Simulation summary

Ca3PdZn (P2_1/m) was studied in r²SCAN, where its Pd 4d orbital occupancy per atom equals 9.7, its Pd 4d-band center vs. EF (occupied states) equals -2.87 eV, its Zn 3d orbital occupancy per atom equals 10 and its Zn 3d-band center vs. EF (occupied states) equals -7.51 eV. Within HSE06, C20H24Cl4N2O4Pd (P-1) is found to have a theoretical band gap Eg of 2.94 eV. Within r²SCAN, Cu2InAlSe4 (I-42m) is found to have an average vibrational frequency of the copper atoms of 115 1/cm, an average vibrational frequency of the indium atoms of 121 1/cm, an average vibrational frequency of the aluminum atoms of 303 1/cm and an average vibrational frequency of the selenium atoms of 158 1/cm. Within r2SCAN+U, LiFe3Hf2V2O12 (R3) is found to have a bulk modulus B0 of 178 GPa. Within SevenNet-0 (machine-learned potential), K2LuInO4 (P2/m) is found to have an average volume per atom of 15.3 Å³ per atom. Within r²SCAN, chalcopyrite MgGeAs2 is found to have a theoretical density of 4.16 g/cm3, an energy relative to the most stable decomposition products of 8 meV per atom and a cohesive energy Ec of 3.19 eV per atom. A sulfur substitutional on nitrogen (S(N)) in Sr2PO3N (Pnma) (optimal growth conditions for forming the defect) was studied in r2SCAN with HSE06 band edges, where its formation energy ΔEf with the Fermi level at the center of the bandgap equals 2.66 eV. Within HSE06, Ta2Re2STe7 (P3m1) (on the lattice of V2Re2STe7) is found to have a density of states within about 0.4 eV of the Fermi energy of 0.330 states/eV per atom, a spin polarisation of the electronic states near the Fermi level of 30.60 % and a maximum spin magnetic moment on a single atom of 0.949 Bohr magnetons. Within r²SCAN, RuSe2 (Pa-3) is found to have a Raman shift of the strongest line of 224 1/cm, an area percentage of the strongest Raman peak of 74, a Raman efficiency of the strongest peak of 21000 ×10⁻⁹ per cm per sr, a total Raman efficiency S_tot of 28000 ×10⁻⁹ per cm per sr and a Tr(ε∞)/3 of 16.37. Ca2Pd15Ag2 (R-3m) was studied in r²SCAN, where its 3d-projected local density of states at the Fermi level per eV per calcium atom equals 0.12, its 4d-projected local density of states at the Fermi level per eV per palladium atom equals 1.12 and its 4d-projected local density of states at the Fermi level per eV per silver atom equals 0.061. Li5Mn6O12 (P1) was studied in HSE06, where its largest sphere-integrated Mn moment magnitude equals 3.30 Bohr magnetons. Ag3IrI2Cl6 (C2/m) was studied in r2SCAN+rVV10, where its electronic DOS at the Fermi energy equals 0.70 per eV per atom. Bi substituting for W in NbW2MoS8 (Imm2) (1 in 4) was studied in r2SCAN+D3(BJ), where its unit-cell parameter a equals 3.320 Å, its b-axis length equals 24.14 Å, its unit-cell edge length c equals 5.755 Å, its mean dopant-site bond length (CN = 6) equals 2.632 Å and its ΔV_atom/V_atom equals 5.623 %. Y3ScPt4Ag4 (Cm) was studied in BEEF-vdW (remark: doubtful: it includes the strain energy of another functional's geometry), where its ΔE_mix vs. Cmcm YPtAg and Cmcm ScPtAg equals 10.20 meV per atom. ZrMnAu6 (C2/m) was studied in r²SCAN, where its magnetisation μ0M equals 0.37 T and its spin polarisation P(EF) equals -7 %. Within r2SCAN+rVV10, Cs2BeTe2 (Ibam) is found to have an effective mass of electrons of 0.70 mₑ. NiCr7O12 (R3c) was studied in r2SCAN+U, where its electric field gradient Vzz at Ni equals 3.95 ×10²¹ V/m², its asymmetry parameter of the electric field gradient at Ni equals 0.75, its Ni quadrupolar coupling magnitude equals 15.5 MHz and its highest zero-field quadrupole resonance frequency of the Ni nuclei equals 8.44 MHz. Within HSE06, Li4MnSn2Se7 (Cc) is found to have a theoretical minimum direct band gap of 2.47 eV. KBiCd2F8 (Pmmm) was studied in r²SCAN, where its Cd 4d orbital occupancy per atom equals 10, its occupied Cd 4d band center relative to the valence band maximum equals -5.47 eV, its F 2p orbital occupancy per atom equals 5.7 and its occupied F 2p band center relative to the valence band maximum equals -2.23 eV. HfSi2C3 (Pmm2) was studied in PET-MAD-S 1.6 (machine-learned potential), where its lowest zone-center optical phonon frequency (negative if imaginary) equals 84.98 1/cm, its directionally averaged lattice thermal conductivity κL at 300 K equals 60.03 W/m-K and its directionally averaged lattice thermal conductivity at 300 K without isotope scattering equals 64.69 W/m-K. CrCo2Ir (Cmcm) was studied in r²SCAN, where its dNN(Co–Co) equals 2.52 Å, its distance between the nearest cobalt and iridium atoms equals 2.55 Å and its distance between the nearest chromium and cobalt atoms equals 2.57 Å. Within r²SCAN, Ag3Fe(CN)6 (P-31m) is found to have a phonon free energy at 50 K of 94 meV per atom, a phonon free energy at 100 K of 90 meV per atom, a phonon free energy at 200 K of 75 meV per atom, a phonon free energy at 298 K of 52 meV per atom, a phonon free energy at 600 K of -53 meV per atom and a phonon free energy at 1000 K of -244 meV per atom. Within r²SCAN, PtZnIn4 (P4/mmm) is found to have a ħω_p (intraband, unscreened) of 6.92 eV, an energy of the lowest-lying plasmon of 11.74 eV, a plasmonic FOM (−Re ε/Im ε) at 633 nm of 0.51, a solar absorptance of an opaque sample of 26 %, a luminous transmittance of a 10 nm thick film of 15 % and a width of the hyperbolic frequency range of 0.00 eV. A randomly mixed alloy of Bi0.625Lu0.375VO4 (I4_1/amd) was studied in r²SCAN, where its ΔHf equals -2.53 eV per atom.